Calculated properties

Calculations on IrNb in Cmmm with HSE12s yield a conventional cell volume of 125.0 Å³ and a number of formula units Z of 4.
With r2SCAN+rVV10, we obtain for Be<sub>2</sub>RbCN<sub>3</sub> in Cmcm a conventional cell volume of 398.4 Å³ and a number of formula units Z of 4.